DFT results

At the r2SCAN level, Li3Ce3TiS8 (space group R-3m) shows a band centre from the Fermi level (filled shells, S 3p) of -3.27 eV. At the r2SCAN level, KCuAm2S4 (space group Cmcm) shows a band centre from the Fermi level (filled shells, Am 5f) of -0.67 eV, an electrons per atom (filled shells, S 3p) of 4.6 and a band centre from the Fermi level (filled shells, S 3p) of -3.01 eV. According to r2SCAN+rVV10, InSb2Se (space group Cm) has a band centre from the Fermi level (filled shells, Sb 5p) of -3.29 eV, an electrons per atom (filled shells, Se 4p) of 4.5 and a band centre from the Fermi level (filled shells, Se 4p) of -3.34 eV. At the r2SCAN+rVV10 level, In5SnBi2 (space group Pbam) shows a band centre from the Fermi level (filled shells, Sn 5p) of -3.12 eV, an electrons per atom (filled shells, Bi 6s) of 1.8, a band centre from the Fermi level (filled shells, Bi 6s) of -10.66 eV, an electrons per atom (filled shells, Bi 6p) of 3.0 and a band centre from the Fermi level (filled shells, Bi 6p) of -2.88 eV. According to r2SCAN, Cu2SnS3 (space group Fdd2) has a band centre from the Fermi level (filled shells, S 3p) of -4.54 eV. According to r2SCAN+U+rVV10, RbTl2CuBr5 (space group I4cm) has a band centre from the Fermi level (filled shells, Cu 3d) of -2.94 eV, an electrons per atom (filled shells, Br 4p) of 5.5 and a band centre from the Fermi level (filled shells, Br 4p) of -1.85 eV. At the r2SCAN level, LaNi2AsP (space group P4/nmm) shows a band centre from the Fermi level (filled shells, As 4s) of -11.56 eV, an electrons per atom (filled shells, As 4p) of 3.5, a band centre from the Fermi level (filled shells, As 4p) of -4.35 eV, an electrons per atom (filled shells, P 3p) of 3.8 and a band centre from the Fermi level (filled shells, P 3p) of -4.12 eV. At the r2SCAN+rVV10 level, La6Bi2AsTe3 (space group C2/m) shows a band centre from the Fermi level (filled shells, Te 5s) of -12.05 eV, an electrons per atom (filled shells, Te 5p) of 4.4 and a band centre from the Fermi level (filled shells, Te 5p) of -3.81 eV. According to r2SCAN+rVV10, RbAmTe4 (space group P4/nbm) has a band centre from the Fermi level (filled shells, Te 5s) of -10.82 eV, an electrons per atom (filled shells, Te 5p) of 4.3 and a band centre from the Fermi level (filled shells, Te 5p) of -2.37 eV. At the r2SCAN+rVV10 level, Ba3Ga2As4 (space group C2/m) shows a band centre from the Fermi level (filled shells, As 4s) of -10.16 eV, an electrons per atom (filled shells, As 4p) of 4.3 and a band centre from the Fermi level (filled shells, As 4p) of -2.09 eV. According to r2SCAN, NiInSb (space group F-43m) has a band centre from the Fermi level (filled shells, Sb 5s) of -9.93 eV, an electrons per atom (filled shells, Sb 5p) of 3.4 and a band centre from the Fermi level (filled shells, Sb 5p) of -4.03 eV. At the r2SCAN+rVV10 level, In4Sb3Se (space group I-42m) shows a band centre from the Fermi level (filled shells, Sb 5p) of -3.58 eV, an electrons per atom (filled shells, Se 4p) of 4.4 and a band centre from the Fermi level (filled shells, Se 4p) of -4.61 eV. According to r2SCAN, LaEuPd2As2 (space group P-3m1) has a band centre from the Fermi level (filled shells, As 4p) of -2.82 eV. At the r2SCAN level, BaCuUS4 (space group P21/m) shows a band centre from the Fermi level (filled shells, U 5f) of -0.70 eV, an electrons per atom (filled shells, S 3p) of 4.7 and a band centre from the Fermi level (filled shells, S 3p) of -3.03 eV. According to r2SCAN+rVV10, In7GaBi4 (space group C2/m) has a band centre from the Fermi level (filled shells, Ga 4p) of -3.00 eV, an electrons per atom (filled shells, Bi 6s) of 1.7, a band centre from the Fermi level (filled shells, Bi 6s) of -10.76 eV, an electrons per atom (filled shells, Bi 6p) of 3.2 and a band centre from the Fermi level (filled shells, Bi 6p) of -2.80 eV. At the r2SCAN+rVV10 level, FrZnAmSe3 (space group Cmcm) shows a band centre from the Fermi level (filled shells, Se 4p) of -2.43 eV.